LiAc$_2$CoO$_6$ (I4/mmm, No. 139) | r2SCAN+U | ΔE to next VB (same spin) 0.00 eV
K2NbBr4F2 (C2/m) | r2SCAN+rVV10 | ΔE to next VB (same spin) 1.42 eV
Fr2K4Fe2O5 (C2/m) | r2SCAN+U | ΔE to next VB (same spin) 0.00 eV
BaCuFeF$_7$ (C2, No. 5) | r2SCAN+U | ΔE to next VB (same spin) 0.00 eV
LaCuZnFeO$_6$ (Pc, No. 7) | r2SCAN+U | ΔE to next VB (same spin) 0.00 eV
MnCr$_2$Ti$_3$(PO$_4$)$_6$ (P1, No. 1) | r2SCAN+U | ΔE to next VB (same spin) 0.41 eV
La$_4$CuO$_7$ (C2/m, No. 12) | r²SCAN | ΔE to next VB (same spin) 0.83 eV
Fr$_2$AmCl$_8$ (C2/m, No. 12) | r2SCAN+rVV10 | ΔE to next VB (same spin) 0.21 eV
GdCrSeO6 (P-31c) | r2SCAN+U | ΔE to next VB (same spin) 0.00 eV
Sr$_2$GdCu$_2$NbO$_8$ (I4/mcm, No. 140) | r²SCAN | ΔE to next VB (same spin) 0.01 eV
Tm$_2$Cu$_2$O$_5$ (Pna2$_1$, No. 33) | r²SCAN | ΔE to next VB (same spin) 0.00 eV
AgCrSnS$_4$ (Imma, No. 74) | r²SCAN | ΔE to next VB (same spin) 0.00 eV
Ra$_2$La$_2$MnW$_2$O$_{12}$ (R$\bar{3}$m, No. 166) | r2SCAN+U | ΔE to next VB (same spin) 0.05 eV
SrSbO$_2$Te (Cmcm, No. 63) | r²SCAN | ΔE to next VB (same spin) 0.00 eV
YGaIrO$_6$ (P$\bar{3}$1c, No. 163) | r²SCAN | ΔE to next VB (same spin) 0.05 eV
CoV(PO4)2 (P21/m) | r2SCAN+U | ΔE to next VB (same spin) 0.46 eV
CuCrSe$_2$ (R3m, No. 160) | r²SCAN | ΔE to next VB (same spin) 0.00 eV
Cs$_3$Fe$_2$Cl$_9$ (P$\bar{3}$m1, No. 164) | r2SCAN+U+rVV10 | ΔE to next VB (same spin) 0.00 eV
CaCo(SO4)2 (C2/m) | r2SCAN+U | ΔE to next VB (same spin) 0.08 eV
Mg30CrSnO32 (P4/mmm) | r2SCAN+U | ΔE to next VB (same spin) 0.60 eV
Cs$_2$La$_{10}$Co$_2$I$_{17}$ (C2/m, No. 12) | r2SCAN+rVV10 | ΔE to next VB (same spin) 0.23 eV
K$_2$TlFeF$_6$ (P2$_1$/c, No. 14) | r2SCAN+U | ΔE to next VB (same spin) 0.00 eV
FeF$_3$ (P6/mmm, No. 191) | r2SCAN+U | ΔE to next VB (same spin) 0.08 eV
SrMnF$_4$ (I4/mcm, No. 140) | r2SCAN+U | ΔE to next VB (same spin) 1.36 eV